Simulation summary

We ran r2SCAN on Cd5Te4Se (space group P3m1) and found that its magnetic moment is 0.00 μB/formula unit. We ran LDA on TiAg6Al (space group Pmm2) and found that its magnetic moment is 0.00 μB/formula unit. We ran r2SCAN on Lu3GaZr2F20 (space group C2/c) and found that its magnetic moment is 0.00 μB/formula unit. When Ca2YI6 (space group P2/m) is calculated with r²SCAN+rVV10, the magnetic moment is 0.00 μB/formula unit. When SbAs9Cl26 (space group P-1) is calculated with rev-vdW-DF2, the magnetic moment is 0.00 μB/formula unit. We ran r2SCAN on Cs4Mg3F10 (space group Cmce) and found that its magnetic moment is 0.00 μB/formula unit. When full-Heusler Ru2MnSi is calculated with vdW-DF2 (remark: in its own antiferromagnetic order), the magnetic moment is 0.00 μB/formula unit. We ran r2SCAN on ReRh5Ni2 (space group I4/mmm) (remark: another spin order may be lower) and found that its magnetic moment is 1.85 μB/formula unit. When LiRuF6 (space group P312) is calculated with MS2 (remark: another spin order may be lower), the magnetic moment is 3.00 μB/formula unit. We ran LDA on Y27Ge53 (space group C2) and found that its magnetic moment is 0.00 μB/formula unit. When bismuth orthoborate (space group R3m) is calculated with r2SCAN, the magnetic moment is 0.00 μB/formula unit. When NaWO3 (space group Pm-3m) is calculated with r2SCAN, the magnetic moment is 0.00 μB/formula unit. We ran r2SCAN on SrFe2ZrO6 (space group R32) (remark: another spin order may be lower) and found that its magnetic moment is 9.10 μB/formula unit. We ran r²SCAN+rVV10 on CdSi4P4Cl2 (space group P312) and found that its magnetic moment is 0.00 μB/formula unit. When Mn2FeO5 (space group Cmcm) is calculated with r²SCAN+rVV10, the magnetic moment is 2.0 μB/formula unit. When LiZnAl2 (space group P4/mmm) is calculated with PBEsol, the magnetic moment is 0.00 μB/formula unit.